Calculated properties

| crystal | symmetry | theory | electronic band gap at the r2SCAN+SOC level [eV] |
|---|---|---|---|
| Ba(SCN)Cl | P2_1/m | r2SCAN + SOC | 4.49 |
| Ba3InSb3 | Pnma | r2SCAN + SOC | 0.27 |
| InGe2NbO8 | I-4m2 | r2SCAN + SOC | 3.59 |
| MgTeO4 | P2_1/c | r2SCAN + SOC | 2.19 |